Calculated properties

Task: estimate the r²SCAN+U result for CoSiF$_6$ (R$\bar{3}$, #148).
Answer: square root of the per-axis mean-square displacement (MSD) of Co at 298 K 0.082 Å, square root of the per-axis mean-square displacement (MSD) of Si at 298 K 0.075 Å and square root of the per-axis mean-square displacement (MSD) of F at 298 K 0.103 Å

Q: What does r2SCAN give for BaRhGe3 (I4mm)?
A: The square root of the per-axis mean-square displacement (MSD) of Ba at 298 K is 0.085 Å, the square root of the per-axis mean-square displacement (MSD) of Rh at 298 K is 0.076 Å and the square root of the per-axis mean-square displacement (MSD) of Ge at 298 K is 0.092 Å.

Q: What does r²SCAN+U give for the cobalt scandium titanium oxide CoSc$_2$TiO$_6$ (R3, #146)?
A: The square root of the per-axis mean-square displacement (MSD) of Co at 298 K is 0.073 Å, the square root of the per-axis mean-square displacement (MSD) of Sc at 298 K is 0.067 Å, the square root of the per-axis mean-square displacement (MSD) of Ti at 298 K is 0.063 Å and the square root of the per-axis mean-square displacement (MSD) of O at 298 K is 0.074 Å.

Task: estimate the r²SCAN+rVV10 result for the strontium bismuth oxide SrBi$_2$O$_4$ (C2/m, #12).
Answer: square root of the per-axis mean-square displacement (MSD) of Sr at 298 K 0.103 Å, square root of the per-axis mean-square displacement (MSD) of Bi at 298 K 0.098 Å and square root of the per-axis mean-square displacement (MSD) of O at 298 K 0.122 Å

Task: estimate the r2SCAN result for Sr$_3$Ga$_3$Ge$_2$TaO$_{14}$ (P321, #150).
Answer: square root of the per-axis mean-square displacement (MSD) of Sr at 298 K 0.087 Å, square root of the per-axis mean-square displacement (MSD) of Ga at 298 K 0.075 Å, square root of the per-axis mean-square displacement (MSD) of Ge at 298 K 0.074 Å, square root of the per-axis mean-square displacement (MSD) of Ta at 298 K 0.070 Å and square root of the per-axis mean-square displacement (MSD) of O at 298 K 0.098 Å

Task: estimate the r2SCAN result for the copper gallium sulfide CuGaS$_2$ (Pmn2$_1$, #31).
Answer: square root of the per-axis mean-square displacement (MSD) of Cu at 298 K 0.125 Å, square root of the per-axis mean-square displacement (MSD) of Ga at 298 K 0.095 Å and square root of the per-axis mean-square displacement (MSD) of S at 298 K 0.092 Å

Q: What does r2SCAN give for Cs$_2$CO$_3$ (P2$_1$/c, #14)?
A: The square root of the per-axis mean-square displacement (MSD) of Cs at 298 K is 0.171 Å, the square root of the per-axis mean-square displacement (MSD) of C at 298 K is 0.155 Å and the square root of the per-axis mean-square displacement (MSD) of O at 298 K is 0.214 Å.

Task: estimate the r2SCAN result for the nickel gold silicide Ni$_3$AuSi$_6$ (R$\bar{3}$m, #166).
Answer: square root of the per-axis mean-square displacement (MSD) of Ni at 298 K 0.068 Å, square root of the per-axis mean-square displacement (MSD) of Au at 298 K 0.114 Å and square root of the per-axis mean-square displacement (MSD) of Si at 298 K 0.072 Å

Q: What does r²SCAN+rVV10 give for SiSe$_2$ (P2$_1$/c, #14)?
A: The square root of the per-axis mean-square displacement (MSD) of Si at 298 K is 0.131 Å and the square root of the per-axis mean-square displacement (MSD) of Se at 298 K is 0.143 Å.

Q: What does r²SCAN+rVV10 give for LiTcO$_4$·3H$_2$O (P6$_3$mc, #186)?
A: The square root of the per-axis mean-square displacement (MSD) of Li at 298 K is 0.143 Å, the square root of the per-axis mean-square displacement (MSD) of Tc at 298 K is 0.109 Å, the square root of the per-axis mean-square displacement (MSD) of O at 298 K is 0.143 Å and the square root of the per-axis mean-square displacement (MSD) of H at 298 K is 0.192 Å.

Task: estimate the r2SCAN result for perovskite RuYO$_3$.
Answer: square root of the per-axis mean-square displacement (MSD) of Y at 298 K 0.068 Å, square root of the per-axis mean-square displacement (MSD) of Ru at 298 K 0.055 Å and square root of the per-axis mean-square displacement (MSD) of O at 298 K 0.075 Å

Q: What does r²SCAN+U give for the manganese indium chromium oxide MnInCrO$_4$ (Imma, #74)?
A: The square root of the per-axis mean-square displacement (MSD) of Mn at 298 K is 0.076 Å, the square root of the per-axis mean-square displacement (MSD) of In at 298 K is 0.067 Å, the square root of the per-axis mean-square displacement (MSD) of Cr at 298 K is 0.061 Å and the square root of the per-axis mean-square displacement (MSD) of O at 298 K is 0.073 Å.